glassy 94.2ZrO₂–5.8Ta₂O₅ (mol%) by r2SCAN+rVV10 (remark: a learned potential made the glass) → vibrational entropy at 300 K 2.26 k_B per atom, zero-point energy 68.9 meV/atom
glassy 25In₂O₃–36.2SnO₂–23.8GeO₂–15ZnO (mol%) by r2SCAN+rVV10 (remark: a learned potential made the glass) → vibrational entropy at 300 K 2.51 k_B per atom, zero-point energy 66.7 meV/atom
glassy Ge₃₆Se₄₂S₂₂ by r2SCAN+rVV10 (remark: a learned potential made the glass) → vibrational entropy at 300 K 4.38 k_B per atom, zero-point energy 33.1 meV/atom
amorphous Si48H29N23 at 2.464 g/cm³ by r2SCAN+rVV10 (remark: a learned potential made the glass) → vibrational entropy at 300 K 1.41 k_B per atom, zero-point energy 131 meV/atom
glassy 81SiO₂–19ZrO₂ (mol%) by r2SCAN+rVV10 (remark: a learned potential made the glass) → vibrational entropy at 300 K 1.85 k_B per atom, zero-point energy 97.5 meV/atom
glassy 65.2HfO₂–8.7Al₂O₃–17.4ZrO₂–8.7BaO (mol%) by r2SCAN+rVV10 (remark: a learned potential made the glass) → vibrational entropy at 300 K 2.39 k_B per atom, zero-point energy 69.1 meV/atom
amorphous As40Se43Te17 by r2SCAN+rVV10 (remark: a learned potential made the glass) → vibrational entropy at 300 K 5.23 k_B per atom, zero-point energy 24.5 meV/atom
glassy Si₅₆N₄₄ (density 2.637 g/cm³) by r2SCAN+rVV10 (remark: a learned potential made the glass) → vibrational entropy at 300 K 1.49 k_B per atom, zero-point energy 96.2 meV/atom